Calculated properties

1. Cr3Ag8O12I2 (P63/m): r²SCAN V/N 16 Å³/atom
2. Pd2CaSi (Pnma): r²SCAN mean Bader basin volume V_Bader of Ca 12.8 Å^3, mean Bader basin volume V_Bader of Pd 21.3 Å^3, mean Bader basin volume V_Bader of Si 15.3 Å^3
3. PbAl2S4 (Cccm), at 300 K: r²SCAN median vg (heat carriers, lowest-κ direction) 1.0 km s⁻¹, median relaxation time τ of the heat carriers in the most thermally resistive direction 1.7 ps
4. TiGa4O8 (C2/m): r2SCAN shifted to the HSE06 gap threshold energy for direct absorption of 1 per micrometer 4.55 eV, calculated absorption edge offset above Eg 0.29 eV, threshold energy for direct absorption of 10 per micrometer 5.27 eV, α at 589 nm (direct transitions only) 0.00 per μm, maximum theoretical PV efficiency for a 0.5-micrometer-thick absorber (direct absorption only) 0.0 %
5. Ba3TeO6 (R-3): HSE calculated electronic band gap 4.3 eV
6. SnFe2Ba3O9 (P-3m1): r2SCAN+U average Ba vibrational frequency ωav 119 cm⁻¹, average Fe vibrational frequency ωav 240 cm⁻¹, average Sn vibrational frequency ωav 205 cm⁻¹, average O vibrational frequency ωav 331 cm⁻¹
7. Ga2Cu2Sc3 (Immm): r²SCAN number of 4p electrons per gallium atom in filled states 2.8, centroid of the occupied Ga 4p PDOS (EF = 0) -2.23 eV
8. Ca6As2PS (P21/c): r2SCAN+rVV10 NN Ca–P separation 2.76 Å, NN Ca–S separation 2.77 Å, NN Ca–As separation 2.96 Å